Computed values

Formula & Symmetry & Case & Functional & Remark & r2SCAN E_act for H2O_ads dissociation [eV] & H2O dissociation TS energy (r2SCAN) [eV] \\
\hline
hafnium tantalum carbide Hf2TaC3 & P-3m1 & (10-12) surface & r²SCAN & on (10−12), O next to Hf, H to C and Hf & 0.30 & -0.446 \\